- NaAcTe2O8 [I-4, no. 82]: r2SCAN shifted to the HSE06 gap refractive index extrapolated to infinite wavelength 1.85, high-frequency dielectric constant 3.41, optical constant n at 589 nm 1.88, birefringence in the long-wavelength limit 0.026, 589 nm birefringence 0.026, Abbe no. 32
- Li2MoTe4 [I-42m, no. 121], at 4 GPa: r2SCAN+rVV10 average volume per atom 27.1 Å³/atom
- SnSi [F-43m], carriers: both: PBEsol, with HSE06's band energies ambipolar carrier mobility 1106 cm²/(V s)
- scheelite-type CaZnF4 (001) deposited on orthorhombic CdP2 (100): r2SCAN+rVV10 with HSE06 band edges ΔEv (CaZnF4 relative to CdP2) -5.79 eV, ΔEc (CaZnF4 relative to CdP2) -0.08 eV
- HgAl2Se4 [P-42m, no. 111]: HSE06 heat of formation -0.81 eV/atom
- BaTa2F12 [P1, no. 1]: r²SCAN average volume of barium atoms by Bader partitioning 24.1 Å^3, average volume of tantalum atoms by Bader partitioning 8.7 Å^3, average volume of fluorine atoms by Bader partitioning 15.4 Å^3
- LuCuZn2Te4 [R3m, no. 160]: r2SCAN+rVV10 net magnetization 0.00 Bohr magnetons per atom
- HfNb3 [P4/mmm]: HSE06 calculated bandgap 0.00 eV